Calculated properties

r2SCAN run on monoclinic Cu2H2NaO10Se2 in C2/m, #12 finished: rms displacement at 298 K (H, a) = 0.184 Å, rms displacement at 298 K (H, b) = 0.165 Å, rms displacement at 298 K (H, c) = 0.136 Å, rms displacement at 298 K (Se, a) = 0.088 Å, rms displacement at 298 K (Se, b) = 0.097 Å, rms displacement at 298 K (Se, c) = 0.100 Å
r2SCAN run on strontianite (strontium carbonate) finished: rms displacement at 298 K (Sr, a) = 0.093 Å, rms displacement at 298 K (Sr, b) = 0.084 Å, rms displacement at 298 K (Sr, c) = 0.085 Å, rms displacement at 298 K (C, a) = 0.087 Å, rms displacement at 298 K (C, b) = 0.083 Å, rms displacement at 298 K (C, c) = 0.089 Å
r2SCAN+rVV10 run on AgInTeS in Cc finished: rms displacement at 298 K (Ag, a) = 0.192 Å, rms displacement at 298 K (Ag, b) = 0.190 Å, rms displacement at 298 K (Ag, c) = 0.189 Å, rms displacement at 298 K (In, a) = 0.138 Å, rms displacement at 298 K (In, b) = 0.136 Å, rms displacement at 298 K (In, c) = 0.132 Å
r2SCAN run on laurionite-type barium hydroxychloride finished: rms displacement at 298 K (H, a) = 0.131 Å, rms displacement at 298 K (H, b) = 0.199 Å, rms displacement at 298 K (H, c) = 0.206 Å, rms displacement at 298 K (Cl, a) = 0.123 Å, rms displacement at 298 K (Cl, b) = 0.134 Å, rms displacement at 298 K (Cl, c) = 0.137 Å
r2SCAN run on BiTaO4 in P-1 finished: rms displacement at 298 K (O, a) = 0.090 Å, rms displacement at 298 K (O, b) = 0.092 Å, rms displacement at 298 K (O, c) = 0.091 Å
r2SCAN run on trigonal O12Rb2TeW3 in P31c, #159 finished: rms displacement at 298 K (Rb, c) = 0.162 Å, rms displacement at 298 K (Rb, perpendicular to c) = 0.187 Å, rms displacement at 298 K (W, c) = 0.097 Å, rms displacement at 298 K (W, perpendicular to c) = 0.073 Å, rms displacement at 298 K (Te, c) = 0.085 Å, rms displacement at 298 K (Te, perpendicular to c) = 0.092 Å
r2SCAN+rVV10 run on hexagonal Nb3Te4 in P6_3/m, #176 finished: rms displacement at 298 K (Nb, c) = 0.084 Å, rms displacement at 298 K (Nb, perpendicular to c) = 0.074 Å, rms displacement at 298 K (Te, c) = 0.074 Å, rms displacement at 298 K (Te, perpendicular to c) = 0.082 Å
r2SCAN run on orthorhombic La2S5Zr in Pnma, #62 finished: rms displacement at 298 K (La, a) = 0.091 Å, rms displacement at 298 K (La, b) = 0.074 Å, rms displacement at 298 K (La, c) = 0.087 Å, rms displacement at 298 K (Zr, a) = 0.079 Å, rms displacement at 298 K (Zr, b) = 0.080 Å, rms displacement at 298 K (Zr, c) = 0.075 Å
r2SCAN run on EuGa2Si2O8 in P-3 finished: rms displacement at 298 K (Eu, c) = 0.087 Å, rms displacement at 298 K (Eu, perpendicular to c) = 0.102 Å, rms displacement at 298 K (Ga, c) = 0.079 Å, rms displacement at 298 K (Ga, perpendicular to c) = 0.076 Å, rms displacement at 298 K (Si, c) = 0.079 Å, rms displacement at 298 K (Si, perpendicular to c) = 0.072 Å
r2SCAN run on orthorhombic PRhZr in Pnma, #62 finished: rms displacement at 298 K (P, a) = 0.064 Å, rms displacement at 298 K (P, b) = 0.060 Å, rms displacement at 298 K (P, c) = 0.064 Å
r2SCAN run on trigonal Ga4In2O9 in P-3c1, #165 finished: rms displacement at 298 K (In, c) = 0.064 Å, rms displacement at 298 K (In, perpendicular to c) = 0.060 Å, rms displacement at 298 K (Ga, c) = 0.067 Å, rms displacement at 298 K (Ga, perpendicular to c) = 0.061 Å, rms displacement at 298 K (O, c) = 0.075 Å, rms displacement at 298 K (O, perpendicular to c) = 0.067 Å
r2SCAN run on orthorhombic Al2Ba3Si2 in Immm, #71 finished: rms displacement at 298 K (Ba, a) = 0.111 Å, rms displacement at 298 K (Ba, b) = 0.108 Å, rms displacement at 298 K (Ba, c) = 0.112 Å, rms displacement at 298 K (Al, a) = 0.094 Å, rms displacement at 298 K (Al, b) = 0.119 Å, rms displacement at 298 K (Al, c) = 0.097 Å
r2SCAN run on trigonal Cl3Cu3H6O6Y in P-3m1, #164 finished: rms displacement at 298 K (Y, c) = 0.126 Å, rms displacement at 298 K (Y, perpendicular to c) = 0.079 Å, rms displacement at 298 K (Cu, c) = 0.124 Å, rms displacement at 298 K (Cu, perpendicular to c) = 0.088 Å, rms displacement at 298 K (O, c) = 0.104 Å, rms displacement at 298 K (O, perpendicular to c) = 0.091 Å
r2SCAN run on monoclinic Al4O7Zn in C2/c, #15 finished: rms displacement at 298 K (O, a) = 0.086 Å, rms displacement at 298 K (O, b) = 0.082 Å, rms displacement at 298 K (O, c) = 0.082 Å
r2SCAN+U run on orthorhombic manganese selenate in Cmcm, #63 finished: rms displacement at 298 K (O, a) = 0.105 Å, rms displacement at 298 K (O, b) = 0.108 Å, rms displacement at 298 K (O, c) = 0.105 Å
r2SCAN+rVV10 run on orthorhombic perovskite cesium calcium iodide finished: rms displacement at 298 K (I, a) = 0.194 Å, rms displacement at 298 K (I, b) = 0.186 Å, rms displacement at 298 K (I, c) = 0.198 Å